Sr3Rh7Zn2 (R-3m) by r²SCAN => DOS at EF 0.75 per eV per atom
orthorhombic Cl1 Cr1 Tb8 Te13 (Cmc2_1) by r²SCAN+rVV10 => DOS at EF 0.038 per eV per atom
orthorhombic Cu1 Mn1 Rh1 Se4 (Imma) by r²SCAN => DOS at EF 0.36 per eV per atom
orthorhombic Pt3 Y2 Zn1 (Fmmm) by r²SCAN => DOS at EF 0.62 per eV per atom
Ti3RhGe2 (Immm) by r²SCAN => DOS at EF 0.78 per eV per atom
Ta2MoTe6 (Cm) by r²SCAN+rVV10 => DOS at EF 0.55 per eV per atom
orthorhombic Ge2 Ru1 Zr1 (Pbam) by r²SCAN => DOS at EF 0.40 per eV per atom
Ca4Ir (I41/amd) by r²SCAN => DOS at EF 0.52 per eV per atom
Ga4Sn (I4/mmm) by r²SCAN => DOS at EF 0.36 per eV per atom
WPd6Pt2 (C2/m) by r²SCAN => DOS at EF 0.69 per eV per atom
monoclinic Cr2 Hf1 K3 Se6 (C2/m) by r²SCAN+rVV10 => DOS at EF 0.48 per eV per atom
tetragonal Ba1 Cu6 Ge2 (P4/mmm) by r²SCAN => DOS at EF 0.38 per eV per atom
tetragonal ordered Hf0.5Ti0.5Rh (P4/mmm) by r²SCAN => DOS at EF 0.89 per eV per atom
tetragonal Mn2 Rh9 Ru1 (P4/mmm) by r²SCAN => DOS at EF 1.01 per eV per atom
Y2NiIr2 (C2/c) by r²SCAN => DOS at EF 0.68 per eV per atom
tetragonal Co4 Fe1 Ir1 (P4/mmm) by r²SCAN => DOS at EF 0.66 per eV per atom
hexagonal Mg1 P1 Ru1 (P-62m) by r²SCAN => DOS at EF 0.28 per eV per atom
MnRh4Al3 (Pmmm) by r²SCAN => DOS at EF 0.20 per eV per atom
orthorhombic Ga2 In1 Mg6 (Immm) by r²SCAN => DOS at EF 0.35 per eV per atom
rhombohedral In3 Mg1 Pd3 (R-3m) by r²SCAN => DOS at EF 0.39 per eV per atom
tetragonal Ca1 Ga1 Mg1 Pt2 (I-4m2) by r²SCAN => DOS at EF 0.36 per eV per atom
orthorhombic iron monoboride (FeB) (Cmcm) by r²SCAN => DOS at EF 0.46 per eV per atom
orthorhombic Fe3 Rh1 (Immm) by r²SCAN => DOS at EF 0.38 per eV per atom
tetragonal C4 Cr4 U1 (I4/m) by r²SCAN => DOS at EF 0.37 per eV per atom
tetragonal Fe4 P2 Zr1 (P4_2/mnm) by r²SCAN => DOS at EF 0.55 per eV per atom
tetragonal Al1 Ce1 Pt2 Si1 (P4/nmm) by r²SCAN => DOS at EF 0.66 per eV per atom
tetragonal La2 Mg1 Pt2 (P4/mbm) by r²SCAN => DOS at EF 0.68 per eV per atom
orthorhombic B6 La1 Mo2 (Immm) by r²SCAN => DOS at EF 0.33 per eV per atom
orthorhombic In2 Mn1 Rh3 (Cmmm) by r²SCAN => DOS at EF 0.21 per eV per atom
YbPb (P4/mmm) by r²SCAN => DOS at EF 0.65 per eV per atom
CaCoIrAs2 (I-4m2) by r²SCAN => DOS at EF 0.35 per eV per atom
tetragonal Ba3 Mn2 O6 (I4/mmm) by r²SCAN+U => DOS at EF 0.15 per eV per atom